DFT results

When In<sub>3</sub>Ag<sub>5</sub>O<sub>4</sub> (Pm) is calculated with DFT (PBE), the unit cell volume (Z = 1) is 226.1 Å³.